According to r²SCAN, orthorhombic Ta3GaC (Cmcm, orthorhombic) has a net moment per formula unit of 0.00 μB.
At the PBEsol level, orthorhombic IrGe (Pnma, orthorhombic) shows a total spin moment of 0.00 μB/formula unit.
According to r2SCAN+rVV10, monoclinic La3AsPO (P2_1/m, monoclinic) has a total magnetic moment of 0.21 μB/formula unit.
At the r²SCAN level, orthorhombic Zr2Cu2Ga3 (Cmcm, orthorhombic) shows a net magnetic moment of 0.00 μB/formula unit.
At the LAK level, NiFe (C2/m) shows a magnetic moment of 3.61 μB/formula unit.
At the HLE17 level, tetragonal Au3AgNi2 (P4/mmm, tetragonal) shows a magnetic moment of 0.01 μB/formula unit.
According to r²SCAN, trigonal LiPF6 (P312, trigonal) has a magnetic moment of 0.00 μB/formula unit.
According to HSEsol, tetragonal BeZnSn2As4 (I-4, tetragonal) has a total magnetic moment per formula unit of 0.00 μ_B.
At the r2SCAN+rVV10 level, triclinic BiCu3SnS4 (P1, triclinic) shows a magnetic moment of 0.00 μB per formula unit.
At the r²SCAN level, cubic LiTi4O8 (F-43m, cubic) shows a magnetic moment of 0.00 μB per formula unit.
According to r²SCAN, cubic Au2ZrSn (Fm-3m, cubic) has a magnetic moment per formula unit of 0.00 μB.
At the r²SCAN level, orthorhombic RhSn (Pnma, orthorhombic) shows a magnetic moment of 0.00 μB per formula unit.